Computed values

| Crystal | Symmetry | Theory | Remark | Result |
|---|---|---|---|---|
| La3Ag3In | P-1, #2 | PBEsol | doubtful: it relaxed to a cell whose proportions differ from the given one's by over 8% | min. optical phonon freq. at Γ (imag. as negative) 23.70 cm-1 |
| RuPdPt2 | P4/mmm, #123 | r2SCAN | - | DOS at the Fermi level 1.24 per eV per atom |